When rubidium barium iron oxide (Rb2BaFeO4) (space group #82) is calculated with r2SCAN+U, the Curie–Weiss temperature is -8.7 K.
When Yb3SbBr3 (space group #221) is calculated with r2SCAN+rVV10, the 5p-projected electron count per Sb site in the occupied bands is 3.9, the centre of gravity of the occupied Sb 5p states with respect to the Fermi energy is -2.83 eV, the 4p-projected electron count per Br site in the occupied bands is 5.3 and the centre of gravity of the occupied Br 4p states with respect to the Fermi energy is -5.69 eV.
We ran r²SCAN on RuIr3 (space group Pmmm) and found that its cell parameter a is 2.712 Å, its b-axis length is 3.834 Å, its lattice parameter c is 5.426 Å, its ρ is 19.95 g/cm³ and its nearest-neighbor distance averaged over all atoms is 2.694 Å.
When NaZnSb2 (space group Pmmn) is calculated with r2SCAN+rVV10, the bulk modulus B0 is 32 GPa.
When copper magnesium sulfide (Cu2Mg11S12) (space group #164) is calculated with r²SCAN, the bulk modulus B0 is 81 GPa.
We ran r2SCAN+rVV10 on ZnK2SbH (space group #11) and found that its energy above the hull (EAH) is 21 meV/atom, its cohesive energy is 2.17 eV per atom, its ρ is 3.13 g/cm³ and its formation energy per atom including spin-orbit coupling is -0.437 eV per atom.
We ran r²SCAN on Al2CuSe3S (space group #1) and found that its E_f is -0.8 eV per atom.
When lithium zinc thiophosphate (LiZnPS4) (space group #82) is calculated with r²SCAN, the ρ is 2.57 g/cm³, the energy relative to competing phases is -11 meV/atom and the cohesive energy is 3.40 eV per atom.